Simulation summary

Cs3ZnH5 in I4/mcm by hybrid DFT (HSE06) → high-frequency dielectric constant 3.04, optical index n 1.74, double refraction 0.025, sub-bandgap reflectance 0.074, electronic contribution to the polarizability 20.1 Å³ per formula unit
NiRu2Al3 in P-3m1 by hybrid DFT (HSE06) → calculated VBM–CBM gap 0.00 eV